Simulation summary

* FeAl3 (Cmcm): r2SCAN meta-GGA (remark: The state that began with all its spins parallel has lost its moments, and lies 17 meV per spin above this order in r2SCAN, which is far less than parallel spins do in the model. So its spins don't follow the model, and none of these values can be relied on) avg. spin mag. moment per Fe (own + induced) 0.63 μ_B
* Hg3BeTe4 (I-42m): r2SCAN+rVV10 highest phonon frequency ω_max 430 1/cm, highest zone-centre LO frequency 428 1/cm, phonon band center 129 1/cm, Debye temperature from the mean phonon frequency 247 K, largest gap in the phonon spectrum 252 1/cm, ZPE 23.9 meV/atom